Calculated properties

Formula, Symmetry, Method, Result
NaCl-type lanthanum monobismuthide, -, r2SCAN+rVV10, absorptance averaged over the solar spectrum in the opaque limit 60 %; visible light transmittance of a 10 nm film 36 %; average interband ε₂ between 800 and 2500 nm 11
CuInZrTe2Se, Cmcm, r2SCAN+rVV10, absorptance averaged over the solar spectrum in the opaque limit 55 %; visible light transmittance of a 10 nm film 25 %; spectral extent of optical hyperbolicity 0.00 eV; average interband ε₂ between 800 and 2500 nm 11
TaHS, P-3m1, r2SCAN+rVV10, absorptance averaged over the solar spectrum in the opaque limit 64 %; visible light transmittance of a 10 nm film 39 %; spectral extent of optical hyperbolicity 0.00 eV; average interband ε₂ between 800 and 2500 nm 7.1
Ba2SrGe2, C2/c, r2SCAN, absorptance averaged over the solar spectrum in the opaque limit 59 %; visible light transmittance of a 10 nm film 31 %; spectral extent of optical hyperbolicity 0.00 eV; average interband ε₂ between 800 and 2500 nm 10
CuAsF6, Fm-3m, r2SCAN, absorptance averaged over the solar spectrum in the opaque limit 77 %; visible light transmittance of a 10 nm film 72 %; average interband ε₂ between 800 and 2500 nm 3.4
Nb3N, Pnma, r2SCAN, absorptance averaged over the solar spectrum in the opaque limit 40 %; visible light transmittance of a 10 nm film 16 %; spectral extent of optical hyperbolicity 0.00 eV; average interband ε₂ between 800 and 2500 nm 51
La2AgIn3, P3m1, r2SCAN, absorptance averaged over the solar spectrum in the opaque limit 44 %; visible light transmittance of a 10 nm film 18 %; spectral extent of optical hyperbolicity 0.00 eV; average interband ε₂ between 800 and 2500 nm 29
hafnium(III) nitride (HfN), P6_3/mmc, r2SCAN, absorptance averaged over the solar spectrum in the opaque limit 41 %; visible light transmittance of a 10 nm film 23 %; spectral extent of optical hyperbolicity 0.00 eV; average interband ε₂ between 800 and 2500 nm 29
CaY2Bi2, P4/mbm, r2SCAN+rVV10, absorptance averaged over the solar spectrum in the opaque limit 57 %; visible light transmittance of a 10 nm film 36 %; spectral extent of optical hyperbolicity 0.00 eV; average interband ε₂ between 800 and 2500 nm 19
La2SbN, P4/nmm, r2SCAN+rVV10, absorptance averaged over the solar spectrum in the opaque limit 65 %; visible light transmittance of a 10 nm film 42 %; spectral extent of optical hyperbolicity 0.00 eV; average interband ε₂ between 800 and 2500 nm 4.7
BaAuAs, P6_3/mmc, r2SCAN+rVV10, absorptance averaged over the solar spectrum in the opaque limit 61 %; visible light transmittance of a 10 nm film 26 %; spectral extent of optical hyperbolicity 0.00 eV; average interband ε₂ between 800 and 2500 nm 9.0
InRh5S8, F-43m, r2SCAN, absorptance averaged over the solar spectrum in the opaque limit 57 %; visible light transmittance of a 10 nm film 32 %; average interband ε₂ between 800 and 2500 nm 11
ordered HgTe0.5S0.5, P-4m2, r2SCAN+rVV10, absorptance averaged over the solar spectrum in the opaque limit 69 %; visible light transmittance of a 10 nm film 49 %; spectral extent of optical hyperbolicity 0.00 eV; average interband ε₂ between 800 and 2500 nm 4.4
Ca3Cu2Zn2Bi4, P-3m1, r2SCAN+rVV10, absorptance averaged over the solar spectrum in the opaque limit 53 %; visible light transmittance of a 10 nm film 16 %; spectral extent of optical hyperbolicity 0.00 eV; average interband ε₂ between 800 and 2500 nm 3.2
shandite Co3InSnS2, -, r2SCAN, absorptance averaged over the solar spectrum in the opaque limit 53 %; visible light transmittance of a 10 nm film 33 %; spectral extent of optical hyperbolicity 0.00 eV; average interband ε₂ between 800 and 2500 nm 27
dicobalt triselenide (Co2Se3), R-3c, r2SCAN, absorptance averaged over the solar spectrum in the opaque limit 49 %; visible light transmittance of a 10 nm film 21 %; spectral extent of optical hyperbolicity 0.00 eV; average interband ε₂ between 800 and 2500 nm 24